DFT results

[DFT (r2SCAN)] Ba3Pd4Zn2In2 [P-3m1]: colour CIELAB (L*) = 81, colour CIELAB (a*) = -2, colour CIELAB (b*) = 7, colour CIELAB (C*) = 8
[DFT (r2SCAN)] Sc₄Ni₂PdCu [R3̄m]: colour CIELAB (L*) = 69, colour CIELAB (a*) = -1, colour CIELAB (b*) = 7, colour CIELAB (C*) = 7